First-principles data

r2SCAN meta-GGA predicts that ferroelectric tin thiohypodiphosphate has a unit cell volume (20 atoms) of 491.8 Å³.